Pd$_3$ScO$_6$ (Cmmm, #65); r2SCAN; spectral reflectance R(λ) at 450 nm: 36 %; spectral reflectance R(λ) at 550 nm: 41 %; spectral reflectance R(λ) at 633 nm: 40 %; spectral reflectance R(λ) at 650 nm: 39 %
MoZnInF$_6$ (11$\bar{2}$0) surface (P312, #149), 11.0 Å thick film; MACE-MPA-0 (machine-learned potential); surface energy per unit area: 0.49 J m⁻²